Simulation summary

crystal	symmetry	system	functional	median energy of optical transitions [eV]
Mg₃ZnSe₂S₂	Pm, #6	2:2 superlattice	HSE06	7.595
Ge₆AsNO₈F₆	R3, #146	-	r²SCAN+rVV10	7.255
Au₂InAlSSe₃	P1, #1	-	r²SCAN	5.083
AuVO₃	R3̄, #148	-	r²SCAN	2.935